We ran r²SCAN on K3BaCu7S6 (space group C2/m, No. 12) (T = 300 K) and found that its lattice thermal conductivity is 1.1 W/mK, its phonon thermal conductivity of the isotopically pure crystal is 1.1 W/mK, its lattice thermal conductivity at a grain size of 100 nm is 0.82 W/mK, its lattice contribution to the thermal diffusivity is 0.58 mm²/s, its isochoric heat capacity per unit volume is 1.82 MJ/(m³ K) and its mode-heat-capacity-weighted average anharmonic linewidth as a percentage of frequency is 4.7.

When KMgIrCl6 (space group P-31c) (at 300 K) is calculated with r2SCAN+rVV10, the lattice thermal conductivity along the a axis is 1.5 W/mK, the b-direction phonon thermal conductivity kph is 1.5 W/mK and the κ_lat (c axis) is 0.57 W/mK.

When BaSe2S (space group P-42_1m, No. 113) (T = 300 K) is calculated with r2SCAN+rVV10, the lattice thermal conductivity is 1.4 W/mK, the phonon thermal conductivity of the isotopically pure crystal is 1.4 W/mK, the lattice thermal conductivity at a grain size of 100 nm is 1.1 W/mK, the lattice contribution to the thermal diffusivity is 0.95 mm²/s, the isochoric heat capacity per unit volume is 1.43 MJ/(m³ K) and the mode-heat-capacity-weighted average anharmonic linewidth as a percentage of frequency is 3.0.

When ZnSnSbAs (space group R3m, No. 160) (T = 300 K) is calculated with r2SCAN+rVV10, the lattice thermal conductivity along the a axis is 13 W/mK, the b-direction phonon thermal conductivity kph is 13 W/mK and the κ_lat (c axis) is 6.4 W/mK.

When NiAl2GeO6 (space group R3) (at 300 K) is calculated with r2SCAN+U, the lattice thermal conductivity is 20 W/mK, the phonon thermal conductivity of the isotopically pure crystal is 21 W/mK, the lattice thermal conductivity at a grain size of 100 nm is 10 W/mK, the lattice contribution to the thermal diffusivity is 6.5 mm²/s, the isochoric heat capacity per unit volume is 3.13 MJ/(m³ K) and the mode-heat-capacity-weighted average anharmonic linewidth as a percentage of frequency is 1.1.

When marcasite-type OsP2 (space group Pnnm) (at 300 K) is calculated with r²SCAN, the lattice thermal conductivity is 39 W/mK, the phonon thermal conductivity of the isotopically pure crystal is 40 W/mK, the lattice thermal conductivity at a grain size of 100 nm is 17 W/mK, the lattice contribution to the thermal diffusivity is 17 mm²/s, the isochoric heat capacity per unit volume is 2.32 MJ/(m³ K) and the mode-heat-capacity-weighted average anharmonic linewidth as a percentage of frequency is 0.51.

We ran r²SCAN on SrCdB2O5 (space group C2/c) (at 600 K) and found that its lattice thermal conductivity is 1.3 W/mK, its phonon thermal conductivity of the isotopically pure crystal is 1.3 W/mK, its lattice thermal conductivity at a grain size of 100 nm is 1.2 W/mK, its lattice contribution to the thermal diffusivity is 0.45 mm²/s, its isochoric heat capacity per unit volume is 2.97 MJ/(m³ K) and its mode-heat-capacity-weighted average anharmonic linewidth as a percentage of frequency is 6.6.

When Ba4NiO6 (space group R-3c, No. 167) (T = 300 K) is calculated with r2SCAN+U, the lattice thermal conductivity along the a axis is 2.9 W/mK, the b-direction phonon thermal conductivity kph is 2.9 W/mK and the κ_lat (c axis) is 3.3 W/mK.

When rhombohedral NdOF (T = 300 K) is calculated with r²SCAN, the lattice thermal conductivity along the a axis is 9.1 W/mK, the b-direction phonon thermal conductivity kph is 9.1 W/mK and the κ_lat (c axis) is 5.8 W/mK.

When Ca2NiPtO6 (space group P2_1/c, No. 14) (T = 600 K) is calculated with r2SCAN+U (remark: metallic, and in good metals electrons carry most of the heat; the lattice part leaves out scattering by electrons, so may be too high), the lattice thermal conductivity is 2.1 W/mK, the phonon thermal conductivity of the isotopically pure crystal is 2.1 W/mK, the lattice thermal conductivity at a grain size of 100 nm is 1.9 W/mK, the lattice contribution to the thermal diffusivity is 0.62 mm²/s, the isochoric heat capacity per unit volume is 3.44 MJ/(m³ K) and the mode-heat-capacity-weighted average anharmonic linewidth as a percentage of frequency is 5.9.

We ran r2SCAN+rVV10 on SrCaZnSbAs (space group Cmc2_1, No. 36) (T = 600 K) and found that its lattice thermal conductivity along the a axis is 1.7 W/mK, its b-direction phonon thermal conductivity kph is 1.0 W/mK and its κ_lat (c axis) is 1.1 W/mK.

We ran r²SCAN on full-Heusler Fe2NbAl (space group Fm-3m) (at 600 K) and found that its lattice thermal conductivity is 24 W/mK, its phonon thermal conductivity of the isotopically pure crystal is 25 W/mK, its lattice thermal conductivity at a grain size of 100 nm is 17 W/mK, its lattice contribution to the thermal diffusivity is 7.6 mm²/s, its isochoric heat capacity per unit volume is 3.16 MJ/(m³ K) and its mode-heat-capacity-weighted average anharmonic linewidth as a percentage of frequency is 0.45.

We ran r2SCAN+U on Sc2AlMoO6 (space group R3, No. 146) (T = 300 K) and found that its lattice thermal conductivity is 13 W/mK, its phonon thermal conductivity of the isotopically pure crystal is 13 W/mK, its lattice thermal conductivity at a grain size of 100 nm is 7.5 W/mK, its lattice contribution to the thermal diffusivity is 4.6 mm²/s, its isochoric heat capacity per unit volume is 2.82 MJ/(m³ K) and its mode-heat-capacity-weighted average anharmonic linewidth as a percentage of frequency is 1.2.

When Ba3Ta2MoO9 (space group P-3m1, No. 164) (T = 600 K) is calculated with r2SCAN+U (remark: metallic, and in good metals electrons carry most of the heat; the lattice part leaves out scattering by electrons, so may be too high), the lattice thermal conductivity is 4.2 W/mK, the phonon thermal conductivity of the isotopically pure crystal is 4.2 W/mK, the lattice thermal conductivity at a grain size of 100 nm is 3.3 W/mK, the lattice contribution to the thermal diffusivity is 1.5 mm²/s, the isochoric heat capacity per unit volume is 2.82 MJ/(m³ K) and the mode-heat-capacity-weighted average anharmonic linewidth as a percentage of frequency is 2.9.

We ran r2SCAN+rVV10 on SrCaZnSb2 (space group Cmc2_1, No. 36) (T = 300 K) and found that its lattice thermal conductivity along the a axis is 2.6 W/mK, its b-direction phonon thermal conductivity kph is 1.6 W/mK and its κ_lat (c axis) is 1.3 W/mK.

When MgGaAlTe2Se2 (space group C2, No. 5) (T = 300 K) is calculated with r2SCAN+rVV10, the lattice thermal conductivity along the a axis is 5.2 W/mK, the b-direction phonon thermal conductivity kph is 6.1 W/mK and the κ_lat (c axis) is 5.2 W/mK.